Simulation summary

formula & symmetry & method & remark & result \\
\hline
rhombohedral NaSnAs & R$\bar{3}$m, rhombohedral & rev-vdW-DF2 & - & unit cell volume (hexagonal axes) 469.3 Å³; number of formula units Z 6; volume per atom 26.07 Å³ \\
tetragonal CO$_2$ (carbon dioxide) & P4$_2$/mnm, tetragonal & r2SCAN+rVV10 & doubtful & unit-cell volume (Z = 2) 80.94 Å³ \\
cubic Ag$_3$VO$_4$ (silver orthovanadate) & P$\bar{4}$3m, cubic & optPBE-vdW & - & unit cell volume (Z = 1) 126.9 Å³ \\
trigonal RhPCl$_2$ & P3m1, trigonal & vdW-DF2 & - & cell volume V (Z = 1) 88.67 Å³ \\
tetragonal ScTiO & P4/nmm, tetragonal & BLYP & - & conventional cell volume 83.54 Å³; number of formula units Z 2 \\
rhombohedral Ti$_2$Co$_3$Ag$_2$ & R3m, rhombohedral & DFT-PBEsol & - & unit cell volume (hexagonal axes, Z = 3) 289.8 Å³; volume per atom 13.80 Å³ \\
rhombohedral HfZrC & R3m, rhombohedral & PET-OMAD-S (machine-learned potential) & - & conventional cell volume (hexagonal axes, 9 atoms) 148.9 Å³ \\
monoclinic TlCa$_2$V$_3$O$_{10}$ & P2$_1$/m, monoclinic & hybrid DFT (HSE06) & - & unit-cell volume 507.5 Å³; number of atoms in the cell 32 \\
rhombohedral CdSnTe$_2$ & R$\bar{3}$m, rhombohedral & PET-OMAD-S (machine-learned potential) & - & volume of the unit cell (hexagonal axes, Z = 3) 345.1 Å³; volume per atom 28.76 Å³ \\
triclinic Co$_2$O(PO$_4$) & P$\bar{1}$, triclinic & r2SCAN+U & - & unit cell volume 330.6 Å³; number of formula units Z 4; volume per atom 10.33 Å³ \\
tetragonal ordered FeS$_{0.5}$Se$_{0.5}$ & P4mm, tetragonal & rev-vdW-DF2 & - & conventional cell volume 68.03 Å³; number of atoms in the cell 4; volume per atom 17.01 Å³ \\
tetragonal Cr$_3$SnO & P$\bar{4}$m2, tetragonal & DFT-PBE & - & unit cell volume (5 atoms) 67.52 Å³ \\